HSE06 predicts that the (001) surface of Ca2V2O7 in C2/m (ending in half a plane of Ca over 2 O, from the bulk band edges) has a surface ionization energy of 8.7 eV.
r²SCAN predicts that Cs2K2OsO4 in C2/m has a nearest neighbours (Os–O) of 1.90 Å, a nearest neighbours (K–O) of 2.76 Å and a nearest neighbours (Cs–O) of 2.93 Å.
PBEsol+DMFT at 600 K, paramagnetic predicts that Ti$_{3}$ScN$_{4}$ in Cmmm, #65 has a mass enhancement by DMFT of 1.18, an electronic heat capacity coefficient γ by DMFT, per formula unit of 8.7 mJ/(mol K²), an instantaneous local moment by DMFT of 1.421 μB, a lasting local moment by DMFT of 0.10 μB and a paramagnet's gap by DMFT of 0.0 eV.
r2SCAN+D3(BJ) predicts that BClBrI in P2$_{1}$/m, #11 (remark: without LO-TO splitting) has a top optical phonon of 879 cm⁻¹.
r²SCAN gives CrAlPt$_{2}$O$_{8}$ in Immm, #71 (at 300 kelvin) a frequency below which heat is carried (50%) of 101 cm-1 and a frequency below which heat is carried (90%) of 220 cm-1.
r²SCAN predicts that Ga$_{3}$Pd$_{2}$RhSc$_{3}$ in P$\bar{6}$2m, #189 has a states at the Fermi level of 0.65 per eV per atom.
phonons alone in r2SCAN, at 300 K gives Ru$_{3}$MoY$_{2}$ in P6$_{3}$/mmc, #194 (spin-orbit: if heavy) a phonon-limited resistivity at 300 K of 56.99 μΩ cm and a mean free path of electrons at 300 K in r2SCAN, with any correction for spin-orbit coupling of 3.5 nm.
PBEsol gives GeIn$_{2}$S$_{2}$Te$_{2}$ in Pmm2, #25 (at 0.5 gigapascals) a volume of 25 Å³ per atom.
r²SCAN predicts that NbMoAuAl5 in Pmm2 has a density of states within about 0.2 eV of the Fermi level of 0.312 states/eV per atom, a shear modulus (Hill average) of 94.56 GPa, a Young's modulus (Hill average) of 234.4 GPa, a Poisson's ratio (Hill average) of 0.239, a longitudinal speed of sound in a polycrystal of 6.308 km/s and a transverse speed of sound in a polycrystal of 3.692 km/s.
r2SCAN+rVV10 gives C17H15ClO5 in P-1 a hole mass (at 16° from the normal to the bc plane) of 38 m_e.
r2SCAN+rVV10 gives ZrTeSe in C2/m, #12 a field gradient Vzz (Zr) of -2.86 ×10²¹ V/m², a field gradient's asymmetry (Zr) of 0.22, a quadrupole coupling size (Zr) of 12.2 MHz, a highest NQR line (Zr) of 3.62 MHz, a field gradient Vzz (Te) of -4.52 ×10²¹ V/m² and a field gradient's asymmetry (Te) of 0.83.
r²SCAN gives HfP$_{2}$S$_{6}$ in P4$_{2}$/m, #84 a rms displacement along one axis at 0 K (Hf) of 0.037 Å, a rms displacement along one axis at 0 K (P) of 0.048 Å and a rms displacement along one axis at 0 K (S) of 0.058 Å.